When SrGdCuTe$_{2}$Se (space group Cmcm, No. 63) is calculated with r²SCAN+rVV10, the number of electrons in occupied 5d states per Gd atom is 2.0, the number of electrons in occupied 4f states per Gd atom is 7.1, the DOS-weighted average of E − E$_{VBM}$ over occupied Gd 4f states is -5.30 eV, the number of electrons in occupied 3d states per Cu atom is 9.8, the DOS-weighted average of E − E$_{VBM}$ over occupied Cu 3d states is -2.09 eV and the number of electrons in occupied 5s states per Te atom is 1.8.